Experimentally, Nb3Si (Pm-3n) has a Sommerfeld coefficient of 24 mJ/(mol K²) (A15). PBEsol+DMFT predicts that Cr3Si-type Nb3Si has an electronic specific heat coefficient of 13.068 mJ/(mol K²). PBEsol gives PbSi5C6 (C222) a min. optical phonon freq. at Γ (imag. as negative) of 156.6 cm^-1, a ⟨ε∞⟩ of 8.372, a coefficient of linear expansion at 300 K averaged over the three principal axes of 2.835 ×10⁻⁶ K⁻¹, a Grüneisen γ(300 K) of 0.776, a Cp at 300 K of 178.7 J/(mol K) and a standard entropy at 298.15 K of 134.6 J/(mol K). r2SCAN gives LaAgOS (P4/nmm) a Cv (T = 50 K) of 32.0 J/(mol K), a Cv (T = 100 K) of 58.8 J/(mol K), a Cv (T = 200 K) of 82.4 J/(mol K), a Cv (T = 298 K) of 90.8 J/(mol K), a Cv (T = 600 K) of 97.2 J/(mol K) and a Cv (T = 1000 K) of 98.8 J/(mol K). r2SCAN predicts that C15 Laves phase BaPd2 (Fd-3m) has a vibrational entropy at 50 K of 22.2 J/(mol K), a vibrational entropy at 100 K of 58.5 J/(mol K), a vibrational entropy at 200 K of 105.3 J/(mol K), a vibrational entropy at 298 K of 134.1 J/(mol K), a vibrational entropy at 600 K of 186.0 J/(mol K) and a vibrational entropy at 1000 K of 224.1 J/(mol K).